Within r2SCAN meta-GGA, monoclinic NdAlGe2O7 [No. 14] is found to have a mean phonon frequency (Nd) of 147 cm-1, a mean phonon frequency (Al) of 434 cm-1, a mean phonon frequency (Ge) of 304 cm-1 and a mean phonon frequency (O) of 482 cm-1. tetragonal Ti2TaIr [No. 131] was studied in r2SCAN meta-GGA, where its interband ε2 (3 eV) equals 14 and its interband ε2 (5 eV) equals 12. Mn4C [Pm-3m] was studied in r2SCAN meta-GGA, where its formation energy equals -0.08 eV/atom. Within HSE06 hybrid DFT, orthorhombic Ru3Al5 [No. 25] (remark: doubtful: it includes the strain energy of another functional's geometry) is found to have a formation energy of -0.50 eV/atom.